Ba₃CrNb₂O₉ (space group P3̄m1)
functional: PBEsol
conventional cell volume: 194.3 Å³
number of atoms in the cell: 15
volume per atom: 12.95 Å³

Ag (space group I4/mmm)
functional: PBEsol
conventional cell volume: 33.58 Å³
number of atoms in the cell: 2
volume per atom: 16.79 Å³

Rb2CdNiF6 (space group Fm-3m)
functional: PBEsol
remark: not the ground state
conventional cell volume: 601.3 Å³
number of formula units Z: 4
volume per atom: 15.03 Å³

Si₃Sn (space group P4̄m2)
functional: GFN1-xTB (tight binding)
conventional cell volume: 96.38 Å³
number of formula units Z: 1
volume per atom: 24.10 Å³

HfZn₃ (space group Fm3̄m)
functional: PET-OMat-S (machine-learned potential)
conventional cell volume (Z = 4): 261.0 Å³

Ba2ZnTeO6 (space group Fm-3m)
functional: MACE-MPA-0 (machine-learned potential)
conventional cell volume: 569.7 Å³
number of atoms in the cell: 40
volume per atom: 14.24 Å³

rock salt AlN
functional: r²SCAN
conventional cell volume: 65.63 Å³
number of formula units Z: 4

CrNi₂Sb₂Ti (space group R3m)
functional: PBEsol
conventional cell volume (hexagonal axes): 302.0 Å³
number of formula units Z: 3

NaAg3F4 (space group Pm-3m)
functional: r²SCAN
conventional cell volume: 116.2 Å³
number of formula units Z: 1
volume per atom: 14.52 Å³

D019 Fe3Sn (space group P63/mmc)
functional: HSE06
conventional cell volume: 118.4 Å³
number of formula units Z: 2
volume per atom: 14.80 Å³

Se₄SnZr (space group I4̄)
functional: MACE-MPA-0 (machine-learned potential)
remark: doubtful: it relaxed to a cell whose proportions differ from the given one's by over 8%
conventional cell volume (Z = 2): 476.2 Å³
volume per atom: 39.68 Å³

CdO₂Zn (space group P3m1)
functional: r²SCAN
conventional cell volume: 168.7 Å³
number of formula units Z: 3
volume per atom: 14.06 Å³

Si₈Ta₅Zr₃ (space group Pm)
functional: PBEsol
conventional cell volume: 252.6 Å³
number of formula units Z: 1

Br₃ClK₂Pd (space group Amm2)
functional: PBEsol
conventional cell volume: 445.4 Å³
number of formula units Z: 2

Ge₂SiTi₃Zn₆ (space group C2/m)
functional: r²SCAN
conventional cell volume (24 atoms): 346.9 Å³

Zr2Ni2In (space group Cmmm)
functional: SevenNet-l3i5 (machine-learned potential)
conventional cell volume: 178.8 Å³
number of atoms in the cell: 10